* SnSi2O6 (C222): PBE volume of the conventional unit cell (18 atoms) 298.0 Å³
* tetragonal AgHf2W (#123): PET-MAD-S 1.6 (machine-learned potential) cell volume V (Z = 1) 76.09 Å³, volume per atom 19.02 Å³